Computed values

- BaMgCuAs2 (I-4m2), neutral Ba vacancy, 25-atom cell, from the pure elements: r²SCAN formation energy 4.44 eV
- orthorhombic Hf₆RuRh₅ (Cmmm): r²SCAN colour CIELAB (L*) 67, colour CIELAB (a*) 11, colour CIELAB (b*) 4, colour CIELAB (C*) 12
- orthorhombic sodium stannate (Na₂SnO₃) (Cmcm): r²SCAN density 4.02 g/cm³, cohesive energy 4.08 eV/atom
- MgCdSe2 (Pmc21), holes: r2SCAN + SOC highest power factor over relaxation time (300 K) 7.2 ×10¹⁰ W/(m K² s), highest power factor over relaxation time (600 K) 19 ×10¹⁰ W/(m K² s), highest power factor over relaxation time (900 K) 35 ×10¹⁰ W/(m K² s)
- tetragonal Gd₂Ti₂O₅Se₂ (I4/mmm): r²SCAN mean surface energy of the equilibrium shape 0.31 J/m², share of the equilibrium shape on its main form of face 79 %, flatness of the equilibrium shape 6.72, elongation of the equilibrium shape 1, sphericity of the equilibrium shape 0.54, formation energy of a 5 nm particle -3.010 eV per atom
- TaB₂(101̄1) (P6/mmm) on top of ZrO₂(100) (P4₂/nmc): r2SCAN+rVV10 with HSE06 band edges (remark: this method failed a lab check: a barrier's change between two metals on one substrate) electron barrier 1.59 eV, hole barrier 4.10 eV
- tetragonal Hf₄RuRh₃ (I4/mmm): r²SCAN mean Bader charge (Hf) 1.60 e, mean Bader charge (Ru) -1.58 e, mean Bader charge (Rh) -1.61 e
- monoclinic hexavanadium tridecaoxide (V₆O₁₃) (C2/m): r2SCAN+U density 3.92 g/cm³, energy above competing phases -2 meV/atom, states at Fermi level 0.10 per eV per atom [lab value: density = 3.9 g/cm³ (monoclinic)]